| crystal | symmetry | case | functional | result |
|---|---|---|---|---|
| In$_{2}$AlAs$_{3}$ | Cc | - | r²SCAN+rVV10 | formation energy -0.44 eV per atom |
| manganese borohydride (Mn(BH$_{4}$)$_{2}$) | P$\bar{4}$n2 | - | HSE06 | calculated least direct gap 5.50 eV |
| Ti$_{2}$MoGe$_{6}$ | C222 | (001)-plane biaxial strain: +1%, cell clamped out of plane | r2SCAN | mean distance to the nearest neighbour 2.641 Å; shortest distance from Mo to its first shell of neighbours 2.655 Å; longest distance from Mo to its first shell of neighbours 2.865 Å |
| CsCl-type ZrZn(100) surface | - | Zn-terminated, with Zr beneath | r2SCAN | work function 4.23 eV |
| NaP$_{4}$N$_{7}$ | C2/c | - | r2SCAN | highest phonon frequency 1427 cm-1; highest longitudinal phonon frequency at gamma 1427 cm-1; mean phonon frequency 600 cm-1; Debye temperature of the mean phonon frequency 1151 K; widest phonon gap 87 cm-1; zero point energy 111.6 meV/atom |
| YAuO2 | P63/mmc | - | r2SCAN | mean Bader charge (Y) 2.25 e; mean Bader charge (Au) 0.35 e; mean Bader charge (O) -1.30 e |
| BaAu$_{10}$Bi | Pmmm | - | r2SCAN | elastic constant (C44) 17.4 GPa; elastic constant (C55) 27.6 GPa; elastic constant (C66) 30.1 GPa |
| RbK4AgSb2 (rubidium potassium silver antimonide) | R-3m, No. 166 | - | HSE06 | lowest optical phonon at the zone centre (negative if imaginary) 37.57 cm⁻¹ |
| SnMoS$_{2}$Se$_{2}$ | P1 | P incorporated on the S sublattice (P$_\text{S}$) (site 1 of 4), 1 out of 12 | HSE06 | density of states within about 0.4 eV of the Fermi level 0.197 states/eV per atom |
| Cr$_{3}$MoSe$_{8}$ | Pm | - | r²SCAN+rVV10 | states at the Fermi level per eV per atom of its element (Cr 3d) 0.18; states at the Fermi level per eV per atom of its element (Mo 4d) 0.19; states at the Fermi level per eV per atom of its element (Se 4p) 0.060 |
| Mg3GeTe4 | I-42m | - | WC | hole mass (harmonic mean over directions) 0.622 m_e |
| GeAs$_{2}$Se$_{4}$(10$\bar{1}$4) surface | R$\bar{3}$m | Se-terminated, with As beneath | r²SCAN+rVV10 | outer atoms move out from slab middle (Se) -0.12 Å |